DFT results

r2SCAN meta-GGA gives CrRu5Al4 in P4/mmm a unit cell volume of 132.0 Å³, a number of formula units Z of 1 and a volume per atom of 13.20 Å³. r2SCAN meta-GGA gives LuScN2 in R-3m a conventional cell volume (hexagonal axes) of 148.7 Å³, a number of formula units Z of 3 and a volume per atom of 12.39 Å³. PET-OMAD-S (machine-learned potential) gives Cd5OTe4 in I-4m2 a unit cell volume (Z = 2) of 586.4 Å³. DFT (PBEsol) gives Cu6Pb in R-3m a unit cell volume (hexagonal axes) of 286.6 Å³ and a number of formula units Z of 3. MEAM (force field) gives FeMn4 in I4/m a unit cell volume (10 atoms) of 123.5 Å³. DFT (PBEsol) predicts that Ti4GaSi in I422 has a unit-cell volume of 187.2 Å³ and a number of atoms in the cell of 12. r2SCAN meta-GGA gives Sc3AgGa5 in P-62m a unit cell volume of 160.1 Å³, a number of atoms in the cell of 9 and a volume per atom of 17.79 Å³. rev-vdW-DF2 gives CS2 in Cmce a volume of the unit cell of 305.8 Å³ and a number of formula units Z of 4. r2SCAN meta-GGA gives Y2CoIrZn in Imm2 a conventional cell volume (10 atoms) of 193.3 Å³. r2SCAN meta-GGA gives Li2GeO3 in P61 a conventional cell volume of 376.6 Å³, a number of formula units Z of 6 and a volume per atom of 10.46 Å³. PET-OMat-S (machine-learned potential) predicts that CsLuCuO3 in Imm2 has a cell volume (12 atoms) of 193.5 Å³ and a volume per atom of 16.12 Å³. DFT (PBEsol) gives Pb3ZrTi2O9 in Pm a conventional cell volume (Z = 1) of 197.4 Å³ and a volume per atom of 13.16 Å³. MS-B86bl gives IrPtSn4 in P4/mmm a unit cell volume of 130.8 Å³ and a number of atoms in the cell of 6. PET-OMat-S (machine-learned potential) predicts that CdBe4SSe4 in I-4m2 has a unit cell volume (20 atoms) of 376.2 Å³ and a volume per atom of 18.81 Å³. DFT (PBEsol) predicts that PdSn in P63/mmc has a cell volume of 78.99 Å³, a number of formula units Z of 2 and a volume per atom of 19.75 Å³. HSE06 hybrid DFT predicts that Cs3As4OCl6F7 in P1 has a volume of the unit cell (Z = 1) of 646.8 Å³. r2SCAN meta-GGA predicts that Al3GaSnAs2Se in Cm has a unit cell volume of 397.8 Å³, a number of atoms in the cell of 16 and a volume per atom of 24.86 Å³. MACE-MPA-0 (machine-learned potential) gives TaZr3Si4 in Pm a cell volume V of 271.8 Å³ and a number of formula units Z of 2. DFT (PBE) predicts that Mg2ZnO3 in Immm has a volume of the conventional unit cell (Z = 2) of 117.5 Å³ and a volume per atom of 9.790 Å³. r²SCAN+rVV10 predicts that HfCo2BGe in I4mm has a cell volume of 119.3 Å³ and a number of atoms in the cell of 10. r²SCAN+rVV10 gives InTe in R3m a volume of the unit cell (hexagonal axes) of 429.1 Å³, a number of atoms in the cell of 12 and a volume per atom of 35.76 Å³. HSE06 hybrid DFT gives Y2W2O9 in P21/c a unit cell volume of 629.2 Å³ and a number of atoms in the cell of 52. r2SCAN meta-GGA gives CuWMoO7 in C2 a unit cell volume of 529.2 Å³ and a number of atoms in the cell of 40. rVV10 predicts that Ta2PdS6 in C2/m has a volume of the conventional unit cell of 360.7 Å³ and a number of atoms in the cell of 18. DFT (PBEsol) predicts that Mg2HgC3N6 in C2/m has a unit cell volume of 282.9 Å³ and a number of atoms in the cell of 24. r²SCAN+U gives Tl2VO3 in P21/m a unit cell volume (Z = 2) of 233.9 Å³. PET-OMat-S (machine-learned potential) predicts that Mg8SiGe3 in Pm-3m has a unit-cell volume of 261.8 Å³, a number of formula units Z of 1 and a volume per atom of 21.82 Å³. r²SCAN+rVV10 predicts that SiSb2S4 in R-3m has a unit cell volume (hexagonal axes) of 468.5 Å³ and a number of formula units Z of 3. r²SCAN+D3(BJ) predicts that W3ReS4Te4 in Pm has a conventional cell volume of 266.6 Å³ and a number of atoms in the cell of 12. DFT (PBE) gives SnGe2SeTe2 in P3m1 a volume of the unit cell of 172.8 Å³, a number of atoms in the cell of 6 and a volume per atom of 28.81 Å³. HSE06 hybrid DFT predicts that NiZnSi in Imma has a unit cell volume of 166.8 Å³ and a number of atoms in the cell of 12. r²SCAN+rVV10 gives Sr2SnI6 in C2/m a unit cell volume (Z = 2) of 791.0 Å³.